| formula | symmetry | theory | remark | result |
|---|---|---|---|---|
| O₅Y₂Zr | Pnma | r²SCAN | - | unit-cell volume 456.0 Å³; number of atoms in the cell 32; volume per atom 14.25 Å³ |
| GeO₂ (germanium oxide) | P1 | PBEsol | - | unit-cell volume (12 atoms) 234.5 Å³ |
| MoO₆W | C2/m | SCAN | - | unit-cell volume 205.8 Å³; number of atoms in the cell 16; volume per atom 12.86 Å³ |
| CsBrF2 | P63/mmc | LDA | - | unit-cell volume 221.8 Å³; number of formula units Z 2; volume per atom 27.73 Å³ |
| AgInMnTe₃ | I4̄2d | r²SCAN | - | unit-cell volume (Z = 8) 1589 Å³; volume per atom 33.10 Å³ |
| Ge₂MoSi₂W | C2/m | r2SCAN+D3(BJ)+SOC | - | unit-cell volume 168.0 Å³; number of atoms in the cell 12; volume per atom 14.00 Å³ |
| HoTlSe2 | R-3m | SevenNet-0 (machine-learned potential) | - | unit-cell volume (hexagonal axes, Z = 3) 352.1 Å³ |
| Al₂PdS₄ | I4/m | r2SCAN+rVV10 | - | unit-cell volume 283.1 Å³; number of formula units Z 2; volume per atom 20.22 Å³ |
| Ag2Al | C2/c | PBEsol | - | unit-cell volume 193.1 Å³; number of formula units Z 4 |
| O₈Se₂SnTl₂ | R3̄m | SevenNet-l3i5 (machine-learned potential) | - | unit-cell volume (hexagonal axes, Z = 3) 694.9 Å³ |
| CoNiSi₆V | I4mm | MACE-MPA-0 (machine-learned potential) | - | unit-cell volume (Z = 2) 249.6 Å³ |
| CoIr₂PtSi₅ | P3m1 | PBEsol | - | unit-cell volume 132.3 Å³; number of formula units Z 1 |
| BaBr₄Mg₂S₄Sr₃ | Amm2 | HSE06 | - | unit-cell volume 775.9 Å³; number of formula units Z 2 |
| Al₄AsSb₃ | Pmm2 | rMS-RPBEl | - | unit-cell volume 227.1 Å³; number of formula units Z 1 |
| Cu(C2SO4F3)2·4H2O | P-1 | r2SCAN+rVV10 | - | unit-cell volume (Z = 1) 344.5 Å³ |
| L21 Fe₂GaMn | Fm3̄m | r2SCAN+rVV10 | not the ground state | unit-cell volume 196.8 Å³; number of formula units Z 4 |
| VSe2H | R3m | MACE-MPA-0+D3(BJ) (machine-learned potential) | - | unit-cell volume (hexagonal axes, 12 atoms) 184.4 Å³ |
| CNNb₂ | R3̄m | PET-OMat-S (machine-learned potential) | - | unit-cell volume (hexagonal axes, Z = 3) 135.9 Å³; volume per atom 11.32 Å³ |
| Sr2SnB6S12 | Cc | r²SCAN | - | unit-cell volume (Z = 4) 1901 Å³; volume per atom 22.63 Å³ |
| Rb2NaInBr4 | P2/m | rMS-RPBEl | - | unit-cell volume 326.5 Å³; number of atoms in the cell 8; volume per atom 40.82 Å³ |
| Nb₃Pt₅ | P4/mmm | r2SCAN+rVV10 | - | unit-cell volume 126.5 Å³; number of atoms in the cell 8 |
| NbMoTa2S8 | Pmmm | PBE | - | unit-cell volume 240.2 Å³; number of formula units Z 1; volume per atom 20.02 Å³ |
| Na₂P₂PdPtS₈ | Fmmm | MACE-MPA-0 (machine-learned potential) | - | unit-cell volume 1367 Å³; number of atoms in the cell 56 |
| Pt₂Sn₂Sr | P4/nmm | r²SCAN | - | unit-cell volume (Z = 2) 231.8 Å³; volume per atom 23.18 Å³ |
| rhombohedral perovskite caesium germanium bromide | - | PBE | - | unit-cell volume (hexagonal axes) 567.8 Å³; number of atoms in the cell 15; volume per atom 37.85 Å³ |
| hcp technetium | - | vdW-DF-cx | - | unit-cell volume (2 atoms) 28.16 Å³ |
| 2H-molybdenum(IV) telluride | - | optB88-vdW | - | unit-cell volume (Z = 2) 165.0 Å³ |
| HfO₆TiZr | P3m1 | PBEsol | - | unit-cell volume 91.63 Å³; number of formula units Z 1 |
| YTe₃ (yttrium tritelluride) | Cmcm | HSE06+D3 | - | unit-cell volume (Z = 4) 445.0 Å³; volume per atom 27.81 Å³ |
| Rh₂W | Cmcm | PBEsol | - | unit-cell volume (Z = 4) 169.1 Å³; volume per atom 14.09 Å³ |
| Nb5S8 | P312 | r²SCAN | - | unit-cell volume 735.5 Å³; number of atoms in the cell 39; volume per atom 18.86 Å³ |
| PbAl2TiO6 | I-42m | PBEsol+U | - | unit-cell volume 202.8 Å³; number of formula units Z 2 |